First-principles data

Task: estimate the DFT (r2SCAN) result for Pt6AgAuB2 (space group P6/mmm).
Answer: ħω_p 5.72 eV, square root of the mean-square Fermi velocity 7.11 ×10⁵ m/s, product of electrical resistivity ρ and carrier mean free path λ 11.3 ×10⁻¹⁶ Ω m², plasma frequency along the direction where it is lowest 5.47 eV, ħω_p (max) 6.18 eV and resistivity × MFP along the best axis 10.0 ×10⁻¹⁶ Ω m²

Task: estimate the DFT (r2SCAN) result for Mn1 Si4 V1 (space group C2/m).
Answer: ħω_p 3.03 eV, square root of the mean-square Fermi velocity 3.69 ×10⁵ m/s, product of electrical resistivity ρ and carrier mean free path λ 20.5 ×10⁻¹⁶ Ω m², plasma frequency along the direction where it is lowest 2.53 eV, ħω_p (max) 3.61 eV and resistivity × MFP along the best axis 15.3 ×10⁻¹⁶ Ω m²

Q: What does DFT (r2SCAN) give for Ir5 La8 Sr1 (space group C2/m)?
A: The ħω_p is 1.98 eV, the square root of the mean-square Fermi velocity is 2.57 ×10⁵ m/s, the product of electrical resistivity ρ and carrier mean free path λ is 34.5 ×10⁻¹⁶ Ω m², the plasma frequency along the direction where it is lowest is 1.82 eV, the ħω_p (max) is 2.15 eV and the resistivity × MFP along the best axis is 29.9 ×10⁻¹⁶ Ω m².

Q: What does DFT (r2SCAN) give for B2 Ni1 W1 (space group Pnma)?
A: The ħω_p is 3.32 eV, the square root of the mean-square Fermi velocity is 4.21 ×10⁵ m/s, the product of electrical resistivity ρ and carrier mean free path λ is 19.8 ×10⁻¹⁶ Ω m², the plasma frequency along the direction where it is lowest is 3.10 eV, the ħω_p (max) is 3.56 eV and the resistivity × MFP along the best axis is 17.4 ×10⁻¹⁶ Ω m².

Task: estimate the DFT (r2SCAN) result for Ga4 Ge2 Ru1 Y2 (space group I4/mmm).
Answer: ħω_p 3.70 eV, square root of the mean-square Fermi velocity 5.17 ×10⁵ m/s, product of electrical resistivity ρ and carrier mean free path λ 19.1 ×10⁻¹⁶ Ω m², plasma frequency along the direction where it is lowest 3.08 eV, ħω_p (max) 3.97 eV and resistivity × MFP along the best axis 16.7 ×10⁻¹⁶ Ω m²

Q: What does DFT (r2SCAN) give for Mn1 Rh1 Zn6 (space group P-6m2)?
A: The ħω_p is 4.82 eV, the square root of the mean-square Fermi velocity is 6.28 ×10⁵ m/s, the product of electrical resistivity ρ and carrier mean free path λ is 15.4 ×10⁻¹⁶ Ω m², the plasma frequency along the direction where it is lowest is 4.35 eV, the ħω_p (max) is 5.66 eV and the resistivity × MFP along the best axis is 11.9 ×10⁻¹⁶ Ω m².

Task: estimate the DFT (r2SCAN) result for Ga2 La1 Pt1 Rh1 (space group P4/nmm).
Answer: ħω_p 3.84 eV, square root of the mean-square Fermi velocity 4.99 ×10⁵ m/s, product of electrical resistivity ρ and carrier mean free path λ 17.9 ×10⁻¹⁶ Ω m², plasma frequency along the direction where it is lowest 2.75 eV, ħω_p (max) 4.29 eV and resistivity × MFP along the best axis 14.5 ×10⁻¹⁶ Ω m²

Q: What does DFT (r2SCAN) give for Ag2 Ru1 Y3 (space group P4/mmm)?
A: The ħω_p is 4.46 eV, the square root of the mean-square Fermi velocity is 5.22 ×10⁵ m/s, the product of electrical resistivity ρ and carrier mean free path λ is 13.7 ×10⁻¹⁶ Ω m², the plasma frequency along the direction where it is lowest is 4.22 eV, the ħω_p (max) is 4.90 eV and the resistivity × MFP along the best axis is 12.3 ×10⁻¹⁶ Ω m².

Q: What does DFT (r2SCAN) give for C2 Hf4 In1 Te1 (space group P-6m2)?
A: The ħω_p is 3.15 eV, the square root of the mean-square Fermi velocity is 6.32 ×10⁵ m/s, the product of electrical resistivity ρ and carrier mean free path λ is 32.5 ×10⁻¹⁶ Ω m², the plasma frequency along the direction where it is lowest is 1.60 eV, the ħω_p (max) is 3.69 eV and the resistivity × MFP along the best axis is 24.1 ×10⁻¹⁶ Ω m².

Q: What does DFT (r2SCAN) give for Ga4 Mg1 Sc1 (space group Immm)?
A: The ħω_p is 4.99 eV, the square root of the mean-square Fermi velocity is 6.91 ×10⁵ m/s, the product of electrical resistivity ρ and carrier mean free path λ is 14.4 ×10⁻¹⁶ Ω m², the plasma frequency along the direction where it is lowest is 3.83 eV, the ħω_p (max) is 5.59 eV and the resistivity × MFP along the best axis is 11.9 ×10⁻¹⁶ Ω m².

Q: What does DFT (r2SCAN) give for Rh6In3Sn2B2 (space group P-62m)?
A: The ħω_p is 3.46 eV, the square root of the mean-square Fermi velocity is 5.17 ×10⁵ m/s, the product of electrical resistivity ρ and carrier mean free path λ is 22.4 ×10⁻¹⁶ Ω m², the plasma frequency along the direction where it is lowest is 3.09 eV, the ħω_p (max) is 4.10 eV and the resistivity × MFP along the best axis is 15.1 ×10⁻¹⁶ Ω m².

Task: estimate the DFT (r2SCAN) result for Sr3Au8Ga3 (space group C2/m).
Answer: ħω_p 3.99 eV, square root of the mean-square Fermi velocity 5.67 ×10⁵ m/s, product of electrical resistivity ρ and carrier mean free path λ 19.5 ×10⁻¹⁶ Ω m², plasma frequency along the direction where it is lowest 3.39 eV, ħω_p (max) 4.77 eV and resistivity × MFP along the best axis 13.6 ×10⁻¹⁶ Ω m²

Q: What does DFT (r2SCAN) give for Au2 Ni1 Pd5 (space group Pbam)?
A: The ħω_p is 4.51 eV, the square root of the mean-square Fermi velocity is 4.27 ×10⁵ m/s, the product of electrical resistivity ρ and carrier mean free path λ is 13.4 ×10⁻¹⁶ Ω m², the plasma frequency along the direction where it is lowest is 4.09 eV, the ħω_p (max) is 4.85 eV and the resistivity × MFP along the best axis is 11.8 ×10⁻¹⁶ Ω m².

Q: What does DFT (r2SCAN) give for H1 Mg2 Pd6 (space group Fm-3m)?
A: The ħω_p is 5.24 eV, the square root of the mean-square Fermi velocity is 4.58 ×10⁵ m/s and the product of electrical resistivity ρ and carrier mean free path λ is 9.99 ×10⁻¹⁶ Ω m².

Q: What does r²SCAN+rVV10 give for Ag2 Cl8 Sn1 Tl1 (space group P-1)?
A: The ħω_p is 1.67 eV, the square root of the mean-square Fermi velocity is 3.77 ×10⁵ m/s, the product of electrical resistivity ρ and carrier mean free path λ is 67.9 ×10⁻¹⁶ Ω m², the plasma frequency along the direction where it is lowest is 0.37 eV, the ħω_p (max) is 2.79 eV and the resistivity × MFP along the best axis is 24.1 ×10⁻¹⁶ Ω m².

Q: What does DFT (r2SCAN) give for Sc1 Se4 Y4 (space group I4/m)?
A: The ħω_p is 2.89 eV, the square root of the mean-square Fermi velocity is 3.72 ×10⁵ m/s, the product of electrical resistivity ρ and carrier mean free path λ is 24.0 ×10⁻¹⁶ Ω m², the plasma frequency along the direction where it is lowest is 2.85 eV, the ħω_p (max) is 2.91 eV and the resistivity × MFP along the best axis is 23.0 ×10⁻¹⁶ Ω m².

Task: estimate the DFT (r2SCAN) result for B2 C1 Ho1 Rh2 (space group I4/mmm).
Answer: ħω_p 4.67 eV, square root of the mean-square Fermi velocity 5.48 ×10⁵ m/s, product of electrical resistivity ρ and carrier mean free path λ 13.6 ×10⁻¹⁶ Ω m², plasma frequency along the direction where it is lowest 4.36 eV, ħω_p (max) 4.82 eV and resistivity × MFP along the best axis 13.0 ×10⁻¹⁶ Ω m²

Task: estimate the DFT (r2SCAN) result for Sc4Ir2PdGa (space group R-3m).
Answer: ħω_p 4.76 eV, square root of the mean-square Fermi velocity 5.37 ×10⁵ m/s, product of electrical resistivity ρ and carrier mean free path λ 12.4 ×10⁻¹⁶ Ω m², plasma frequency along the direction where it is lowest 4.37 eV, ħω_p (max) 4.95 eV and resistivity × MFP along the best axis 11.5 ×10⁻¹⁶ Ω m²

Task: estimate the DFT (r2SCAN) result for Al1 S8 Ta4 (space group P6_3/mmc).
Answer: ħω_p 2.55 eV, square root of the mean-square Fermi velocity 4.36 ×10⁵ m/s, product of electrical resistivity ρ and carrier mean free path λ 33.5 ×10⁻¹⁶ Ω m², plasma frequency along the direction where it is lowest 1.93 eV, ħω_p (max) 2.81 eV and resistivity × MFP along the best axis 26.7 ×10⁻¹⁶ Ω m²

Q: What does DFT (r2SCAN) give for Ag4 Sc1 Sn1 (space group P6/mmm)?
A: The ħω_p is 4.45 eV, the square root of the mean-square Fermi velocity is 6.73 ×10⁵ m/s, the product of electrical resistivity ρ and carrier mean free path λ is 18.5 ×10⁻¹⁶ Ω m², the plasma frequency along the direction where it is lowest is 3.84 eV, the ħω_p (max) is 4.73 eV and the resistivity × MFP along the best axis is 16.7 ×10⁻¹⁶ Ω m².

Task: estimate the DFT (r2SCAN) result for ordered Sc2CuGa0.5Al0.5 (space group R-3m).
Answer: ħω_p 3.10 eV, square root of the mean-square Fermi velocity 3.41 ×10⁵ m/s, product of electrical resistivity ρ and carrier mean free path λ 18.6 ×10⁻¹⁶ Ω m², plasma frequency along the direction where it is lowest 3.06 eV, ħω_p (max) 3.12 eV and resistivity × MFP along the best axis 18.4 ×10⁻¹⁶ Ω m²

Task: estimate the DFT (r2SCAN) result for In1 Y2 Zn3 (space group Fmmm).
Answer: ħω_p 3.89 eV, square root of the mean-square Fermi velocity 4.94 ×10⁵ m/s, product of electrical resistivity ρ and carrier mean free path λ 17.5 ×10⁻¹⁶ Ω m², plasma frequency along the direction where it is lowest 3.62 eV, ħω_p (max) 4.14 eV and resistivity × MFP along the best axis 16.1 ×10⁻¹⁶ Ω m²

Q: What does DFT (r2SCAN) give for Ge1 P1 Se2 Y4 (space group P2/m)?
A: The ħω_p is 3.74 eV, the square root of the mean-square Fermi velocity is 7.56 ×10⁵ m/s, the product of electrical resistivity ρ and carrier mean free path λ is 26.7 ×10⁻¹⁶ Ω m², the plasma frequency along the direction where it is lowest is 3.57 eV, the ħω_p (max) is 3.82 eV and the resistivity × MFP along the best axis is 25.4 ×10⁻¹⁶ Ω m².

Q: What does DFT (r2SCAN) give for Ni9 P5 Sr1 (space group P6_3/mmc)?
A: The ħω_p is 2.46 eV, the square root of the mean-square Fermi velocity is 2.37 ×10⁵ m/s, the product of electrical resistivity ρ and carrier mean free path λ is 20.6 ×10⁻¹⁶ Ω m², the plasma frequency along the direction where it is lowest is 1.73 eV, the ħω_p (max) is 2.75 eV and the resistivity × MFP along the best axis is 17.1 ×10⁻¹⁶ Ω m².

Q: What does DFT (r2SCAN) give for Ir1 Ni2 Sc4 (space group R-3m)?
A: The ħω_p is 3.44 eV, the square root of the mean-square Fermi velocity is 4.41 ×10⁵ m/s, the product of electrical resistivity ρ and carrier mean free path λ is 19.0 ×10⁻¹⁶ Ω m², the plasma frequency along the direction where it is lowest is 3.26 eV, the ħω_p (max) is 3.53 eV and the resistivity × MFP along the best axis is 18.1 ×10⁻¹⁶ Ω m².

Task: estimate the DFT (r2SCAN) result for Ga1 Ir4 La2 P3 (space group P-4m2).
Answer: ħω_p 3.39 eV, square root of the mean-square Fermi velocity 3.72 ×10⁵ m/s, product of electrical resistivity ρ and carrier mean free path λ 17.1 ×10⁻¹⁶ Ω m², plasma frequency along the direction where it is lowest 2.16 eV, ħω_p (max) 3.86 eV and resistivity × MFP along the best axis 13.4 ×10⁻¹⁶ Ω m²

Task: estimate the DFT (r2SCAN) result for Ba1 La1 Pd4 Sn2 (space group P-6m2).
Answer: ħω_p 5.01 eV, square root of the mean-square Fermi velocity 6.17 ×10⁵ m/s, product of electrical resistivity ρ and carrier mean free path λ 13.6 ×10⁻¹⁶ Ω m², plasma frequency along the direction where it is lowest 1.73 eV, ħω_p (max) 6.01 eV and resistivity × MFP along the best axis 9.65 ×10⁻¹⁶ Ω m²

Q: What does DFT (r2SCAN) give for Ag1 Ba1 Mg1 Sr1 (space group F-43m)?
A: The ħω_p is 3.99 eV, the square root of the mean-square Fermi velocity is 4.82 ×10⁵ m/s and the product of electrical resistivity ρ and carrier mean free path λ is 15.8 ×10⁻¹⁶ Ω m².

Task: estimate the DFT (r2SCAN) result for Mg3 Pt12 Sb1 (space group P4/mmm).
Answer: ħω_p 4.03 eV, square root of the mean-square Fermi velocity 3.66 ×10⁵ m/s, product of electrical resistivity ρ and carrier mean free path λ 12.2 ×10⁻¹⁶ Ω m², plasma frequency along the direction where it is lowest 3.02 eV, ħω_p (max) 4.44 eV and resistivity × MFP along the best axis 10.1 ×10⁻¹⁶ Ω m²

Q: What does DFT (r2SCAN) give for ZrIr (space group Cmcm)?
A: The ħω_p is 4.25 eV, the square root of the mean-square Fermi velocity is 6.13 ×10⁵ m/s, the product of electrical resistivity ρ and carrier mean free path λ is 17.5 ×10⁻¹⁶ Ω m², the plasma frequency along the direction where it is lowest is 2.41 eV, the ħω_p (max) is 5.79 eV and the resistivity × MFP along the best axis is 9.85 ×10⁻¹⁶ Ω m².

Q: What does r²SCAN+rVV10 give for La6As5S (space group C2/m)?
A: The ħω_p is 2.82 eV, the square root of the mean-square Fermi velocity is 6.50 ×10⁵ m/s, the product of electrical resistivity ρ and carrier mean free path λ is 40.5 ×10⁻¹⁶ Ω m², the plasma frequency along the direction where it is lowest is 2.73 eV, the ħω_p (max) is 2.93 eV and the resistivity × MFP along the best axis is 37.0 ×10⁻¹⁶ Ω m².

Q: What does DFT (r2SCAN) give for Au3 Cu1 Y2 (space group P4mm)?
A: The ħω_p is 4.52 eV, the square root of the mean-square Fermi velocity is 6.59 ×10⁵ m/s, the product of electrical resistivity ρ and carrier mean free path λ is 16.7 ×10⁻¹⁶ Ω m², the plasma frequency along the direction where it is lowest is 4.35 eV, the ħω_p (max) is 4.61 eV and the resistivity × MFP along the best axis is 16.4 ×10⁻¹⁶ Ω m².